First-principles data

Compound & Space group & Theory & Spread of SC gap Δ(k) over the FS, r2SCAN [%] & Clean-limit coherence length (r2SCAN) [nm] & Defect-free London length λ$_L$ with the r2SCAN functional [nm] & α²F-weighted log-average phonon energy from r2SCAN [meV] \\
\hline
rock-salt ScSe & Fm$\bar{3}$m, No. 225 & DFT-r2SCAN & 62 & 31 & 51 & 8.0 \\